Computed values

CsGaVF6 (space group P312) | r2SCAN+U | net magnetic moment: 0.00 μB/atom
Na2NiN (space group P-3m1) | r2SCAN meta-GGA | net magnetic moment: 0.00 μB/atom
ZrV2S2Se4 (space group C2/m) | r2SCAN+rVV10 | net magnetic moment: 0.24 μB/atom
La5CeTh9 (space group P3m1) | r2SCAN+rVV10 | net magnetic moment: 0.00 μB/atom
BaFe12O19 (space group P63/mmc) | HSE06 hybrid DFT | net magnetic moment: 0.62 μB/atom; vs experiment: saturation moment per atom = 0.625 μB (M-type hexaferrite, low temperature)
SmP3O9 (samarium metaphosphate) (space group C2221) | r2SCAN meta-GGA (remark: 4f moments left out) | net magnetic moment: 0.00 μB/atom
U6Fe16Si7 (space group Fm-3m) | r2SCAN meta-GGA | net magnetic moment: 0.70 μB/atom
V4Mn2Fe3 (space group P-3m1) | r2SCAN meta-GGA | net magnetic moment: 0.55 μB/atom